DFT results

ScZrN in P-6m2 was studied in DFT-PBEsol, where its unit cell volume equals 92.70 Å³ and its number of atoms in the cell equals 6. YIn2Ga9N12 in P1 was studied in MACE-MPA-0 (machine-learned potential), where its unit cell volume (24 atoms) equals 306.7 Å³. Within PBE+U, CrSrGeO$_5$ in C2/c is found to have a unit cell volume (32 atoms) of 411.2 Å³. Within DFT (r2SCAN), Nb$_2$Sr$_2$O$_5$ in Cmcm is found to have a unit cell volume of 2030 Å³, a number of atoms in the cell of 144 and a volume per atom of 14.10 Å³. MoNbSiGe$_3$ in Amm2 was studied in r²SCAN-L, where its unit cell volume equals 185.1 Å³ and its number of atoms in the cell equals 12. AuAgSr$_2$PSb in Cm was studied in rev-vdW-DF2, where its unit cell volume equals 629.3 Å³, its number of atoms in the cell equals 24 and its volume per atom equals 26.22 Å³. MnRb$_2$P$_4$O$_{12}$ in P2$_1$/c was studied in r²SCAN+U, where its unit cell volume equals 1133 Å³ and its number of formula units Z equals 4. Within DFT (r2SCAN), In$_5$TlS$_7$ in P2$_1$/m is found to have a unit cell volume (Z = 2) of 615.2 Å³ and a volume per atom of 23.66 Å³. Hg$_3$Rb$_2$F$_9$ in Cmmm was studied in DFT (r2SCAN), where its unit cell volume (Z = 2) equals 527.8 Å³. Within DFT (r2SCAN), CdMg7S5Se3 in P3m1 is found to have a unit cell volume (16 atoms) of 389.3 Å³. Within PET-OMAD-S (machine-learned potential), RbKHgSb in P-3m1 is found to have a unit cell volume (8 atoms) of 290.4 Å³. Sn$_4$Cu$_2$Pd in R$\bar{3}$m was studied in SevenNet-0 (machine-learned potential), where its unit cell volume (hexagonal axes, Z = 3) equals 444.7 Å³.